crystal	space group	case	lab value	theory	result
K2ZnCl4 (potassium zinc chloride)	I4/mmm	-	-	HSE06+BSE	binding energy of the lowest direct exciton 0.876 eV; energy of the lowest bright exciton 4.236 eV; refractive index at 589 nm with excitons 1.846
2H-CuYO2	P6_3/mmc	external pressure of 10 GPa	-	HSE06+BSE	binding energy of the lowest direct exciton 0.760 eV; refractive index at 589 nm with excitons 2.401
C3H5NSe2	P-1	-	-	HSE06+BSE	binding energy of the lowest direct exciton 1.601 eV; energy of the lowest bright exciton 2.709 eV
Y2CN2O2	P-3m1	(0001) biaxial strain, ε = +3%	-	HSE06+BSE	binding energy of the lowest direct exciton 0.693 eV; refractive index at 589 nm with excitons 2.050
InBrI2	P-1	-	-	HSE06+BSE	binding energy of the lowest direct exciton 1.102 eV
SrBi2PbO6 (strontium bismuth lead oxide)	R3	in the SrBi2TiO6 lattice	-	HSE06+BSE	binding energy of the lowest direct exciton 0.648 eV; energy of the lowest bright exciton 2.586 eV; onset of strong absorption (10 per μm) 2.759 eV
CsKZrF6 (cesium potassium zirconium fluoride)	P312	(10-10) biaxial strain, ε = -1.5%	-	HSE06+BSE	binding energy of the lowest direct exciton 3.830 eV; energy of the lowest bright exciton 6.072 eV; refractive index at 589 nm with excitons 1.497
Li3NbO4	P2/c	-	-	HSE06+BSE	binding energy of the lowest direct exciton 1.382 eV; energy of the lowest bright exciton 4.496 eV; refractive index at 589 nm with excitons 2.027
Ca2AlTaO6 (calcium aluminum tantalum oxide)	Fm-3m	in the Sr2AlTaO6 lattice	-	HSE06+BSE	binding energy of the lowest direct exciton 0.708 eV; reflectance at 589 nm 13.29 %; refractive index at 589 nm 2.148
SrGeF6	Fm-3m	-	-	HSE06+BSE	binding energy of the lowest direct exciton 3.098 eV; energy of the lowest bright exciton 6.507 eV; refractive index at 589 nm with excitons 1.361
C7H6N2	P21	at 1.5 GPa	-	HSE06+BSE	binding energy of the lowest direct exciton 1.152 eV; energy of the lowest bright exciton 3.260 eV; refractive index at 589 nm with excitons 2.011
CdHfF6	Fm-3m	on the lattice of ZnHfF6	-	HSE06+BSE	binding energy of the lowest direct exciton 2.500 eV; energy of the lowest bright exciton 7.299 eV; refractive index at 589 nm with excitons 1.516
Zn3SiO2F6	P-3m1	-	-	HSE06+BSE	binding energy of the lowest direct exciton 1.210 eV; refractive index at 589 nm with excitons 1.654
wulfenite (PbMoO4)	I41/a	-	refractive index = 2.39 (at 633 nm)	HSE06+BSE	binding energy of the lowest direct exciton 0.431 eV; energy of the lowest bright exciton 3.452 eV; refractive index at 589 nm with excitons 2.515
SrSc2ZrO6	P-3m1	-	-	HSE06+BSE	binding energy of the lowest direct exciton 0.699 eV; energy of the lowest bright exciton 4.152 eV; refractive index at 589 nm with excitons 2.052
orthorhombic tridymite (SiO2)	C2221	-1% biaxial strain in the (100) plane	unstrained SiO2 (quartz, P3121): refractive index = 1.552 (single crystal, at 515 nm); unstrained SiO2 (α-quartz, P3121): exciton binding energy = 0.6 eV (single crystal, approximate, absorption edge minus first exciton peak)	HSE06+BSE	binding energy of the lowest direct exciton 1.344 eV; refractive index at 589 nm with excitons 1.548